Within rev-vdW-DF2, MnP-type FeAs is found to have a unit cell volume of 106.5 Å³ and a number of atoms in the cell of 8.

CsGeB3O7 (space group Pna21) was studied in r2SCAN, where its volume of the unit cell equals 662.4 Å³ and its number of formula units Z equals 4.

CdZn2S2Se (space group R3m, rhombohedral) was studied in vdW-DF-cx, where its unit-cell volume (hexagonal axes, Z = 3) equals 407.8 Å³.

Pb2SSe (space group R-3m, rhombohedral) was studied in PBE, where its unit cell volume (hexagonal axes) equals 341.0 Å³ and its number of atoms in the cell equals 12.

Within PET-OMAD-S (machine-learned potential), Nb4BC7 (space group P-6m2, hexagonal) (remark: doubtful: it relaxed to a cell whose proportions differ from the given one's by over 8%) is found to have a unit-cell volume of 105.8 Å³ and a number of formula units Z of 1.

LiAlGeO4 (space group I-4, tetragonal) was studied in PBEsol, where its unit-cell volume (Z = 2) equals 170.8 Å³.

V2Ni3 (space group I4/mmm) was studied in PET-OMat-S (machine-learned potential), where its volume of the unit cell (10 atoms) equals 116.1 Å³.

Si2AsP3O14 (space group P1) was studied in PBE, where its unit cell volume (20 atoms) equals 201.8 Å³.

CaMg5GaSn (space group C2/c, monoclinic) was studied in LDA, where its cell volume V equals 754.7 Å³, its number of atoms in the cell equals 32 and its volume per atom equals 23.59 Å³.

Within PBEsol, CrNiCo4Al2 (space group R-3m) is found to have a conventional cell volume (hexagonal axes, 24 atoms) of 265.4 Å³.

Fe(AsF6)2F (space group Pnma, orthorhombic) was studied in r2SCAN+U+rVV10, where its cell volume V equals 848.6 Å³ and its number of atoms in the cell equals 64.

Co5Fe4S8 (space group F-43m, cubic) was studied in PBE, where its cell volume V equals 955.4 Å³ and its number of formula units Z equals 4.